According to r2SCAN+rVV10, ordered VTe₁.₅Se₀.₅ in C2/m has a Drude plasma energy ħΩ_p of 2.41 eV, an rms Fermi velocity ⟨v_F²⟩^(1/2) of 3.41 ×10⁵ m/s, an electrical resistivity times electron MFP of 34.8 ×10⁻¹⁶ Ω m², a ħω_p,min of 1.83 eV, a largest principal plasma frequency of 3.17 eV and a ρ_0λ along the best axis of 22.3 ×10⁻¹⁶ Ω m².
According to DFT (r2SCAN), intermetallic Mg₃PdAu in Cmcm has a Drude plasma energy ħΩ_p of 6.66 eV, an rms Fermi velocity ⟨v_F²⟩^(1/2) of 10.2 ×10⁵ m/s, an electrical resistivity times electron MFP of 11.8 ×10⁻¹⁶ Ω m², a ħω_p,min of 5.48 eV, a largest principal plasma frequency of 7.25 eV and a ρ_0λ along the best axis of 10.0 ×10⁻¹⁶ Ω m².